Calculations on KNa2BAs2 (I4/mmm) with r²SCAN+rVV10 yield a density of 2.48 g/cm3, an energy above the lowest-energy combination of other phases of 96 meV/atom and a cohesive energy of the solid of 3.00 eV per atom.
Calculations on LuPdAgSn (F-43m) with r2SCAN meta-GGA yield a density of 10.89 g/cm3, an energy above the lowest-energy combination of other phases of 87 meV/atom, a cohesive energy of the solid of 4.24 eV per atom and a Fermi-level density of states of 0.30 per eV per atom.
With DFT (PBE), we obtain for HoBi2O4Br (P4/mmm) a density of 8.46 g/cm3 and an energy above the lowest-energy combination of other phases of -50 meV/atom.
Calculations on NaLiHgO2 (P4/nmm) with r2SCAN meta-GGA yield a density of 5.96 g/cm3 and a cohesive energy of the solid of 3.10 eV per atom.